Simulation summary

* sodalite-type Cd4Al6O12Te: DFT (r2SCAN) average Bader volume per Cd atom 19.1 Å^3, average Bader volume per Al atom 3.5 Å^3, average Bader volume per O atom 18.1 Å^3, average Bader volume per Te atom 47.1 Å^3
* SbBrF8 (space group Pcca): r2SCAN+rVV10 average Bader volume per Sb atom 8.2 Å^3, average Bader volume per Br atom 16.9 Å^3, average Bader volume per F atom 15.4 Å^3
* Na3TlY2O6 (space group C2/m): DFT (r2SCAN) average Bader volume per Na atom 8.4 Å^3, average Bader volume per Tl atom 16.4 Å^3, average Bader volume per Y atom 12.3 Å^3, average Bader volume per O atom 16.3 Å^3
* Ca4Cu3Al (space group Pmm2): DFT (r2SCAN) average Bader volume per Ca atom 16.6 Å^3, average Bader volume per Cu atom 33.2 Å^3, average Bader volume per Al atom 32.8 Å^3